{"compound": "GaMn3CaGe", "space_group": "P-6m2", "method": "r²SCAN", "largest atomic magnetic moment [μ_B]": 3.62, "saturation magnetic polarisation J_s [T]": 0.00, "magnitude of the spin polarization at the Fermi level [%]": 0.00, "min(E_non-FM) − E_FM [meV per magnetic atom]": -110}